Calculated properties

crystal  symmetry  case  method  median free path (heat carriers) [nm]  median speed (heat carriers) [km/s]  median lifetime (heat carriers) [ps]
CaFe2PN  Cmcm  at 600 K  DFT (r2SCAN)  24  3.9  6.0
AgMn2InS4  I-42m  at 300 K  DFT (r2SCAN)  33  1.7  18
CaY₂Te₄  No. 74  temperature: 600 K  r2SCAN+rVV10  18  1.7  10
Sc2TiVO6  R3  at 600 K  r2SCAN+U  23  4.3  4.7
Ba₂ZnSi₂O₇  No. 15  temperature: 600 K  DFT (r2SCAN)  17  2.6  5.1
BaLaBS₄  No. 11  temperature: 300 K  DFT (r2SCAN)  14  2.3  5.9
gallium(III) selenate  No. 148  temperature: 300 K  DFT (r2SCAN)  12  2.5  4.3
Mg2PdO4  Cmmm  at 600 K  DFT (r2SCAN)  14  3.9  3.1
AlTaO4  P21/c  at 600 K  DFT (r2SCAN)  6.6  3.4  2.0
La3InCrS7  P1  at 300 K  DFT (r2SCAN)  18  2.1  8.7
CuMg₂AlSe₄  No. 121  temperature: 600 K  DFT (r2SCAN)  41  2.2  17
Cu2Si2As3P  C2  at 600 K  DFT (r2SCAN)  44  2.5  15
NiCo(TeO₃)₂  No. 5  temperature: 300 K  r2SCAN+U  22  2.2  9.2
Ba₂CePtO₆  No. 225  temperature: 300 K  DFT (r2SCAN)  9.2  2.7  5.2
Pd(AsF6)2  P-1  at 300 K  r2SCAN+rVV10  9.0  1.8  4.8
Cs₂NaAgF₆  No. 225  temperature: 300 K  DFT (r2SCAN)  20  2.0  9.1
CdI2-type vanadium dichloride  -  temperature: 300 K  r2SCAN+U+rVV10  36  2.7  11
BaCrP₂O₇  No. 2  temperature: 600 K  r2SCAN+U  3.7  2.3  1.6
CuAlTeSe  No. 9  temperature: 600 K  DFT (r2SCAN)  70  2.3  27
BaCu₄TiO(PO₄)₄  No. 90  temperature: 600 K  DFT (r2SCAN)  7.9  2.3  3.6
Mg₅SeS₄  No. 139  temperature: 600 K  DFT (r2SCAN)  19  3.8  5.7
B2 TiRu  No. 221  temperature: 600 K  DFT (r2SCAN)  28  2.9  9.4
sulvanite Cu₃NbTe₄  No. 215  temperature: 600 K  r2SCAN+rVV10  41  1.7  24
Ba₄Zr₃O₁₀  No. 139  temperature: 300 K  DFT (r2SCAN)  2.9  3.0  1.1